{"formula": "Ga4HgSb4Te", "sg": "R3m", "case": "(11-20) facet", "xc": "r²SCAN", "remark": "on (11−20), with the saddle 0.27 eV below the gas", "dissociative adsorption barrier of gas-phase H2S (r2SCAN) [eV]": 0.00}